Calculated properties

## Ba5Ir2 (space group C2/c)
DFT (r2SCAN) results
average Bader charge of Ba: 0.83 e
average Bader charge of Ir: -2.08 e

## AgCuGa2Se2Te2 (space group C2), V_Ag center
DD-RSH-CAM results
transition level ε(0/-) measured from the VBM: 0.04 eV
transition level ε(0/-) measured down from the CBM: 1.49 eV

## AlF6NiPd (space group C2/c)
r²SCAN+U shifted to the HSE06 gap results
direct-transition absorption onset at α = 1 × 10⁴ cm⁻¹: 3.44 eV
computed absorption edge offset above Eg: 0.05 eV
direct-transition absorption onset at α = 10 × 10⁴ cm⁻¹: 5.54 eV
direct absorption coefficient at 589 nm: 0.00 per μm
ideal solar cell efficiency η (thickness L = 0.5 μm, direct absorption): 0.5 %

## CrGeLaO5 (space group Pbam)
r²SCAN+U shifted to the HSE06 gap results
refractive index along the a axis at 589 nm: 1.99
real part of the refractive index for E ∥ b at 589 nm: 2.05
nc(589 nm): 2.04

## MgO4SnZn (space group Imma)
r²SCAN+U, scaled to measurement results
r2SCAN+U-derived photon energy of Mn(II) emission: 2.56 eV

## B2W3 (space group C2/m)
DFT (r2SCAN) results
bulk modulus: 324 GPa

## EuNiSi2 (space group Cmcm)
DFT (r2SCAN) results
remark: metallic, and in good metals electrons carry most of the heat
B/G: 1.54
longitudinal wave velocity: 5.48 km s⁻¹
transverse elastic wave velocity vt: 3.23 km s⁻¹
mean sound speed: 3.58 km s⁻¹
T_Debye: 413 K
minimum phonon thermal conductivity: 1.0 W/(m·K)

## MgPt3Sc2 (space group P4/mmm)
DFT (r2SCAN) results
elastic constant C11: 169 GPa
elastic constant C12: 129 GPa
elastic constant C13: 126 GPa
elastic constant C33: 162 GPa
elastic constant C44: 59.0 GPa
elastic constant C66: 69.1 GPa